Simulation summary

At the r2SCAN meta-GGA level, SrMg3Ga [P21/m] shows a heat of formation of -0.21 eV atom⁻¹.

At the DFT-LDA level, Pd2Te [P6_3/mmc, #194] (remark: doubtful: it includes the strain energy of another functional's geometry) shows a heat of formation of -0.22 eV atom⁻¹.

At the MS-B86bl level, GaCuSr2 [R3m, #160] (remark: doubtful: it includes the strain energy of another functional's geometry) shows a heat of formation of -0.24 eV atom⁻¹.

According to r²SCAN+rVV10, C26H22Br2N2O2 [P-1, #2] has a heat of formation of -0.11 eV atom⁻¹.

At the r²SCAN+rVV10 level, LuAl2N3 [Imm2] shows a heat of formation of -1.61 eV atom⁻¹.

At the r2SCAN meta-GGA level, Pt6CrY [P4/mmm, #123] shows a heat of formation of -0.66 eV atom⁻¹.

At the PET-OMat-S (machine-learned potential) level, Nb4TiC4 [I4/m, #87] shows a heat of formation of -0.64 eV atom⁻¹.

At the HSE06 hybrid DFT level, PaYC2 [R-3m, #166] shows a heat of formation of -0.58 eV atom⁻¹.

According to HSE06 hybrid DFT, IrRuNb [P6_3/mmc, #194] has a heat of formation of -0.50 eV atom⁻¹.

At the r2SCAN meta-GGA level, Gd2Co7 [R-3m] shows a heat of formation of -0.08 eV atom⁻¹.

At the r2SCAN meta-GGA level, Al4Cu2NiLa [R-3m, #166] shows a heat of formation of -0.43 eV atom⁻¹.

According to r²SCAN+rVV10, RbH3S2 [P-1, #2] has a heat of formation of -0.54 eV atom⁻¹.

At the DFT (PBEsol) level, NaAlZr2O6 [Pmm2] shows a heat of formation of -2.89 eV atom⁻¹.

According to r2SCAN meta-GGA, Fe3Ga2Si4 [Cmcm] has a heat of formation of -0.14 eV atom⁻¹.

At the r2SCAN meta-GGA level, Cu2HgSnTe2Se2 [C2] shows a heat of formation of -0.25 eV atom⁻¹.

At the MACE-MPA-0 (machine-learned potential) level, ZrHfGeO6 [I4mm, #107] shows a heat of formation of -2.72 eV atom⁻¹.